Simulation summary

Crystal & Space group & Functional & Remark & Result \\
\hline
Ba$_{6}$Mg$_{2}$MnHfMo$_{2}$O$_{18}$ & #139 & r²SCAN+U & - & magnetic moment per formula unit 0.00 μB \\
Ruddlesden–Popper La$_{3}$Co$_{2}$O$_{7}$ & - & HSE & doubtful; another spin order may be lower & total magnetic moment per formula unit 1.00 Bohr magnetons \\
elpasolite Rb$_{2}$KCoF$_{6}$ & - & r²SCAN & - & net magnetic moment 0.00 μB per formula unit \\
ZnSnS & #109 & r²SCAN+rVV10 & - & magnetic moment per formula unit 0.00 μB \\
MgMoN$_{2}$ & #187 & r²SCAN & - & magnetic moment 0.00 μB per formula unit \\
Fe$_{4}$InAlB$_{4}$ & #65 & WC & not the ground state & net magnetic moment 5.22 μB/formula unit \\
ZrTi$_{4}$In$_{3}$ & #123 & r²SCAN & - & magnetic moment per formula unit 0.00 μB \\
C38-type MnAlGe & - & HSE & - & total spin moment 3.57 μB/formula unit \\
ZnIrCa₂O₆ & C2/m & r²SCAN & other calculations of this phase find no net moment & magnetic moment 3.00 μB/formula unit \\
Sr$_{2}$MnAs$_{2}$ & #72 & r²SCAN+rVV10 & - & total magnetic moment per formula unit 0.00 μB \\
Ba$_{2}$Ge$_{5}$S$_{12}$ & #1 & HSEsol & - & total spin moment per formula unit 0.00 μB \\
Bi$_{6}$NpO$_{12}$ & #148 & r²SCAN+U & - & magnetic moment 1.00 μB per formula unit \\
EuCo$_{9}$Sn$_{2}$ & #141 & PBE+U & another spin order may be lower & total magnetic moment per formula unit 4.42 Bohr magnetons \\
Ca2Fe7O11 & P-1 & r²SCAN+U & - & net magnetic moment 0.00 μB per formula unit \\
Be4SiAs & Cmmm & r²SCAN & - & net magnetic moment 0.00 μB/formula unit \\
Ga3AsTe3 & Cm & r²SCAN+rVV10 & - & net magnetic moment 0.00 μB/formula unit \\
K$_{3}$Sc$_{3}$Zr$_{2}$O$_{10}$ & #12 & r²SCAN+rVV10 & - & total magnetic moment per formula unit 0.00 Bohr magnetons \\
InSbO$_{3}$ & #160 & r²SCAN & - & total spin moment 0.00 μB per formula unit \\
SrPdSb & #62 & GGA-PBEsol & - & total spin moment 0.00 μB/formula unit \\
Ta$_{2}$Ti$_{2}$CN$_{3}$ & #156 & DFT-LDA & - & total magnetic moment per formula unit 0.04 Bohr magnetons \\
Mg$_{2}$ZnF$_{6}$ & #58 & r²SCAN & - & magnetic moment per formula unit 0.00 μB \\
HfVO4 & I-4m2 & GGA-PBEsol & another spin order may be lower & magnetic moment per formula unit 0.99 μB \\
cubic FeGe & - & GGA-PBE & - & total magnetic moment 1.05 μB/formula unit \\
SrCaSi & Pnma & r²SCAN+rVV10 & - & net moment 0.00 μB/formula unit \\